With DFT-PBEsol, we obtain for Sc3Sn (Pm-3m) a density of states within about 0.2 eV of the Fermi energy of 1.997 states/eV per atom and a Fermi velocity averaged over the Fermi surface of 1.775 10⁵ m/s.
With DFT-r2SCAN, we obtain for the (110) surface of Co2ZnSi (Fm-3m) (3.9 Å film) a density of states within about 0.2 eV of the Fermi energy of 1.124 states/eV per atom.
Calculations on Y2AuCu (Fm-3m) with DFT-HSE06 yield a density of states within about 0.2 eV of the Fermi energy of 0.396 states/eV per atom and a Fermi velocity averaged over the Fermi surface of 6.230 10⁵ m/s.
Calculations on AgGeSb (F-43m) with DFT-HSE06 yield a density of states within about 0.2 eV of the Fermi energy of 0.135 states/eV per atom.